Calculated properties

According to r2SCAN, for the best-conducting or the mean polarisation, InTi2N in P63/mmc, hexagonal (remark: above a zero of ε1 at 0.75 eV that is too damped to count) has a lowest plasmon energy for the most conductive or the average polarisation of 14.45 eV.
According to DFT (r2SCAN), Ni2O5P in Pnma, orthorhombic has a shear modulus G of 67 GPa and an elastic modulus of 177 GPa.